Computed values

At the r2SCAN meta-GGA level, Rh3Co2V3 in Pmmm shows a principal EFG component V_zz at the Co site of 1.70 ×10²¹ V/m², an asymmetry parameter η of the Co EFG tensor of 0.17, a magnitude of C_Q(Co) of 17.3 MHz and a highest pure quadrupole resonance frequency of cobalt of 3.70 MHz.
At the r2SCAN meta-GGA level, AlPdY4 in F-43m shows a principal EFG component V_zz at the Pd site of 14.8 ×10²¹ V/m², an asymmetry parameter η of the Pd EFG tensor of 0.00, a magnitude of C_Q(Pd) of 237 MHz, a highest pure quadrupole resonance frequency of palladium of 71.1 MHz, a principal EFG component V_zz at the Al site of 1.44 ×10²¹ V/m² and an asymmetry parameter η of the Al EFG tensor of 0.00.
At the r2SCAN+rVV10 level, AlNaRb2P2 in Ibam shows a principal EFG component V_zz at the P site of -2.78 ×10²¹ V/m² and an asymmetry parameter η of the P EFG tensor of 0.12.
At the r2SCAN+U level, BaSnVF6 in P1 shows a principal EFG component V_zz at the V site of -1.59 ×10²¹ V/m², an asymmetry parameter η of the V EFG tensor of 1, a magnitude of C_Q(V) of 2.00 MHz and a highest pure quadrupole resonance frequency of vanadium of 0.382 MHz.
At the r2SCAN+rVV10 level, In5TlBr6 in C2/m shows a principal EFG component V_zz at the Tl site of -0.39 ×10²¹ V/m² and an asymmetry parameter η of the Tl EFG tensor of 0.30.
According to r2SCAN meta-GGA, Pt2NbTa in Cmmm has a principal EFG component V_zz at the Nb site of -1.15 ×10²¹ V/m².
At the r2SCAN meta-GGA level, Sn6Mg6La in Immm shows a principal EFG component V_zz at the La site of -5.23 ×10²¹ V/m², an asymmetry parameter η of the La EFG tensor of 0.07, a magnitude of C_Q(La) of 26.1 MHz and a highest pure quadrupole resonance frequency of lanthanum of 5.58 MHz.
At the r2SCAN+rVV10 level, CdCs6Br8 in Fm-3m shows a principal EFG component V_zz at the Cs site of 6.95 ×10²¹ V/m², an asymmetry parameter η of the Cs EFG tensor of 0.65, a magnitude of C_Q(Cs) of 0.577 MHz, a highest pure quadrupole resonance frequency of cesium of 0.118 MHz and a principal EFG component V_zz at the Cd site of 0.00 ×10²¹ V/m².
At the r2SCAN meta-GGA level, La2Y2Ag in I4/mmm shows a principal EFG component V_zz at the Ag site of -2.95 ×10²¹ V/m² and an asymmetry parameter η of the Ag EFG tensor of 0.00.
At the r2SCAN meta-GGA level, Ru2Sc3Si3 in Cmcm shows a principal EFG component V_zz at the Ru site of -4.77 ×10²¹ V/m², an asymmetry parameter η of the Ru EFG tensor of 0.52, a magnitude of C_Q(Ru) of 53.0 MHz and a highest pure quadrupole resonance frequency of ruthenium of 15.2 MHz.
At the r2SCAN meta-GGA level, NaCs2C6N9 in P63/m shows a principal EFG component V_zz at the Cs site of 1.52 ×10²¹ V/m², an asymmetry parameter η of the Cs EFG tensor of 0.00, a magnitude of C_Q(Cs) of 0.126 MHz, a highest pure quadrupole resonance frequency of cesium of 0.027 MHz, a principal EFG component V_zz at the Na site of 0.00 ×10²¹ V/m² and a principal EFG component V_zz at the C site of -2.86 ×10²¹ V/m².
According to r2SCAN meta-GGA, Al3Ru4Zr in P4/mmm has a principal EFG component V_zz at the Zr site of 1.04 ×10²¹ V/m², an asymmetry parameter η of the Zr EFG tensor of 0.00, a magnitude of C_Q(Zr) of 4.41 MHz, a highest pure quadrupole resonance frequency of zirconium of 1.32 MHz, a principal EFG component V_zz at the Ru site of -0.75 ×10²¹ V/m² and an asymmetry parameter η of the Ru EFG tensor of 0.57.